First-principles data

C32H16Cl2GeN8 [P-1] was studied in r²SCAN+rVV10 shifted to the HSE06 gap, where its n at 589 nm along the indicatrix axis 53° from the crystallographic c axis equals 0.21, its index of refraction at 32° to the b-axis for a wavelength of 589 nm equals 0.48 and its principal refractive index at 589 nm (33° from a) equals 1.63.

cesium rubidium zinc oxide (Cs3Rb3Zn2O5) [Cm] was studied in r²SCAN shifted to the HSE06 gap, where its n at 589 nm along the indicatrix axis 40° from the crystallographic c axis equals 1.80, its refractive index at 589 nm for light polarized along b equals 1.87 and its principal refractive index at 589 nm (45° from a) equals 1.89.

strontium tungstate [Cmc21] was studied in r²SCAN shifted to the HSE06 gap, where its index of refraction for a-polarized light (589 nm) equals 2.20, its refractive index at 589 nm for light polarized along b equals 2.23 and its c-axis refractive index at 589 nm equals 2.21. Experiment gives SrWO4 (scheelite, I41/a) a refractive index of 1.8947 (single crystal, at 589.3 nm, in the basal plane, minimum deviation prism) and a refractive index of 1.8853 (single crystal, at 589.3 nm, along c, minimum deviation prism).

Within r²SCAN+rVV10 shifted to the HSE06 gap, C3H4KN3O4 [C2/m] is found to have a n at 589 nm along the indicatrix axis 24° from the crystallographic c axis of 1.45, a refractive index at 589 nm for light polarized along b of 1.75 and a principal refractive index at 589 nm (37° from a) of 1.81.

Cs2NiSF6 [I4/mmm] was studied in r²SCAN+U shifted to the HSE06 gap, where its ordinary index n_o at 589 nm (E ⊥ c) equals 1.74 and its c-axis refractive index at 589 nm equals 1.55.

NaCa2ScCl8 [P2/m] was studied in r²SCAN+rVV10 shifted to the HSE06 gap, where its n at 589 nm along the indicatrix axis 35° from the crystallographic c axis equals 1.72, its principal refractive index at 589 nm (35° from a) equals 1.74 and its refractive index at 589 nm for light polarized along b equals 1.75.

silver bismuth palladium oxide (Ag2Bi2PdO6) [C2/m] was studied in r²SCAN shifted to the HSE06 gap, where its refractive index at 589 nm for light polarized nearly perpendicular to the ab plane equals 2.60, its principal refractive index at 589 nm (10° from a) equals 2.98 and its refractive index at 589 nm for light polarized along b equals 3.54.

Within r²SCAN shifted to the HSE06 gap+SOC, Cs2LiBi [Cmcm] is found to have an index of refraction for a-polarized light (589 nm) of 3.02, a refractive index at 589 nm for light polarized along b of 3.70 and a c-axis refractive index at 589 nm of 3.13.